Simulation summary

HSE gives neutral cobalt in an interstitial position (Co_i) in 4H-SiC (72-site supercell) a theoretical HOMO-LUMO gap of 1.531 eV, a total spin moment per cell of 1 μ_B and a maximum atom-resolved spin moment of 0.844 μ_B.